Task: estimate the the study of a defect (r2SCAN+rVV10, against HSE06's band edges) result for silver at the germanium position in GeAs2Se4 (space group No. 166).
Answer: mid-gap defect formation energy in the most favourable chemical-potential limit -0.59 eV and mid-gap defect formation energy minimised over sites and allowed chemical potentials -0.59 eV

Task: estimate the the study of a defect (r2SCAN, against HSE06's band edges) result for interstitial hydrogen in cubic strontium titanate.
Answer: mid-gap defect formation energy in the most favourable chemical-potential limit 0.37 eV

Q: What does the study of a defect (r2SCAN+rVV10, against HSE06's band edges) give for interstitial hydrogen in Ga7AlSb8 (space group No. 216)?
A: The mid-gap defect formation energy in the most favourable chemical-potential limit is 1.87 eV.

Q: What does the study of a defect (r2SCAN, against HSE06's band edges) give for interstitial selenium in LuAP perovskite?
A: The mid-gap defect formation energy in the most favourable chemical-potential limit is 10.28 eV and the ΔEf of the interstitial (EF at mid-gap, μ of the pure element) is 10.28 eV.

Task: estimate the the study of a defect (r2SCAN, against HSE06's band edges) result for nitrogen at the oxygen position in BaPbTi2O6 (space group No. 107).
Answer: mid-gap defect formation energy in the most favourable chemical-potential limit 2.98 eV

Task: estimate the the study of a defect (r2SCAN+rVV10, against HSE06's band edges, with one trapped carrier's self-interaction removed) result for Rb on Ba's site in Ba4In2Te2Se5 (space group P4/mbm).
Answer: mid-gap defect formation energy in the most favourable chemical-potential limit -0.09 eV

Q: What does the study of a defect (r2SCAN+rVV10, against HSE06's band edges) give for Cu on In's site in In4As3P (space group Pmm2)?
A: The mid-gap defect formation energy in the most favourable chemical-potential limit is 1.54 eV and the mid-gap defect formation energy minimised over sites and allowed chemical potentials is 1.54 eV.

Q: What does the study of a defect (r2SCAN, against HSE06's band edges) give for arsenic at the selenium position in ZnGeSe3 (space group No. 17)?
A: The mid-gap defect formation energy in the most favourable chemical-potential limit is 0.95 eV.

Task: estimate the the study of a defect (r2SCAN+rVV10, against HSE06's band edges) result for beryllium at the indium position in defect chalcopyrite HgIn2Te4 (space group No. 82).
Answer: mid-gap defect formation energy in the most favourable chemical-potential limit 0.42 eV

Task: estimate the the study of a defect (r2SCAN, against HSE06's band edges, with one trapped carrier's self-interaction removed) result for boron at the germanium position in BeGaAl2GeN5 (space group No. 36).
Answer: mid-gap defect formation energy in the most favourable chemical-potential limit 1.80 eV

Task: estimate the the study of a defect (r2SCAN, against HSE06's band edges) result for interstitial copper in In4GeSe4 (space group No. 205).
Answer: mid-gap defect formation energy in the most favourable chemical-potential limit 0.43 eV and ΔEf of the interstitial (EF at mid-gap, μ of the pure element) 0.43 eV

Q: What does the study of a defect (r2SCAN, against HSE06's band edges) give for interstitial nitrogen in NiSi64 (space group No. 166)?
A: The mid-gap defect formation energy in the most favourable chemical-potential limit is 2.68 eV and the ΔEf of the interstitial (EF at mid-gap, μ of the pure element) is 0.44 eV.

Task: estimate the the study of a defect (r2SCAN, against HSE06's band edges) result for interstitial carbon in In2WO6 (space group No. 19).
Answer: mid-gap defect formation energy in the most favourable chemical-potential limit -0.86 eV and ΔEf of the interstitial (EF at mid-gap, μ of the pure element) -0.86 eV

Q: What does the study of a defect (r2SCAN, against HSE06's band edges) give for thallium at the magnesium position in Mg2GeS4 (space group No. 62)?
A: The mid-gap defect formation energy in the most favourable chemical-potential limit is 1.05 eV and the mid-gap defect formation energy minimised over sites and allowed chemical potentials is 1.05 eV.